Calculated properties

Al3SrLiN4 (P-1, no. 2)
functional: RPBE
unit cell volume (Z = 4): 432.7 Å³

Zn3Hg3Se4S2 (I-42d, no. 122)
functional: r²SCAN+rVV10
unit cell volume: 1167 Å³
number of formula units Z: 4

LiGeSbO5 (C2/c, no. 15)
functional: DFT (r2SCAN)
unit cell volume: 373.4 Å³
number of atoms in the cell: 32

Ga3PAsSb (P3m1, no. 156)
functional: RPBE
unit cell volume (Z = 1): 156.3 Å³
volume per atom: 26.05 Å³

AuNCO (Cmcm, no. 63)
functional: HSE06+D3(BJ)
unit cell volume: 251.4 Å³
number of atoms in the cell: 16

Zn3Hg2S2Te3 (Imm2, no. 44)
functional: DFT (r2SCAN)
unit cell volume: 544.8 Å³
number of formula units Z: 2

Ni9CoFeMn (P4mm, no. 99)
functional: PET-OMat-S (machine-learned potential)
unit cell volume (Z = 1): 132.5 Å³

NbGaO4 (C2/m, no. 12)
functional: DFT (r2SCAN)
unit cell volume: 299.8 Å³
number of formula units Z: 4
volume per atom: 12.49 Å³

AlInO2 (Pna2_1, no. 33)
functional: DFT (r2SCAN)
unit cell volume: 257.8 Å³
number of formula units Z: 4
volume per atom: 16.11 Å³

Ti2SrBaO6 (I4mm, no. 107)
functional: DFT (r2SCAN)
unit cell volume (40 atoms): 497.6 Å³

Al4Ni2IrPt (Amm2, no. 38)
functional: DFT (r2SCAN)
unit cell volume (Z = 2): 206.0 Å³

MgZn7SSe7 (P3m1)
functional: r²SCAN+rVV10
unit cell volume: 359.6 Å³
number of atoms in the cell: 16

VZrTe4 (P-1, no. 2)
functional: r²SCAN+rVV10
unit cell volume: 1361 Å³
number of atoms in the cell: 48

CaPd2Sn2 (P-4m2)
functional: DFT (PBEsol)
unit cell volume: 127.1 Å³
number of atoms in the cell: 5

InFe2Hf3 (P4/mmm, no. 123)
functional: r²SCAN+rVV10
unit cell volume (6 atoms): 103.5 Å³
volume per atom: 17.25 Å³

NiAgPI (R3m, no. 160)
functional: DFT (PBEsol)
unit cell volume (hexagonal axes): 239.1 Å³
number of formula units Z: 3
volume per atom: 19.93 Å³